DFT results

[HSE] MoO2 (space group Fm-3m, No. 225): net magnetic moment = 2.00 μB per formula unit
[r²SCAN+rVV10] Nb2BiS4 (space group P-3m1, No. 164): total spin moment = 0.00 μB/formula unit
[r²SCAN] Al2Ba2KF11 (space group I4/mmm, No. 139): net magnetic moment = 0.00 μB per formula unit
[HSE] LuAlTeO6 (space group P312): net magnetic moment = 0.00 μB per formula unit
[r²SCAN+rVV10] SiSe2 (space group Pna21, No. 33): total spin moment = 0.00 μB per formula unit
[GGA-PBE] VS (space group Pnma): total magnetization per formula unit = 0.00 Bohr magnetons
[r²SCAN] Co2La (space group P6/mmm, No. 191) (remark: other calculations of this phase find no net moment): net magnetic moment = 2.31 μB per formula unit
[r²SCAN+U] NpNa4O5 (space group I4/m, No. 87): magnetic moment = 0.00 μB per formula unit
[r²SCAN] Si2B2ON4 (space group C2, No. 5): total magnetic moment = 0.00 μB/formula unit
[r²SCAN] CdAlGeN3 (space group Cc): total magnetization per formula unit = 0.00 Bohr magnetons
[r²SCAN] HfLi8O6 (space group P63cm, No. 185): total spin moment = 0.00 μB/formula unit
[r²SCAN] In4AuYb (space group Cmcm, No. 63): magnetic moment per formula unit = 0.00 μB
[GGA-PBEsol] Ni2Fe (space group I4/mmm, No. 139): total magnetization per formula unit = 3.80 Bohr magnetons
[r²SCAN] Ru4NdLa4As2P2O6 (space group I4mm, No. 107) (remark: 4f moments left out): magnetic moment = 0.00 μB/formula unit
[r²SCAN] Au4Ni3 (space group I4/mmm, No. 139): magnetic moment = 1.24 μB/formula unit
[r²SCAN] BaFe4O7 (space group Pmmn): total spin moment = 0.00 μB/formula unit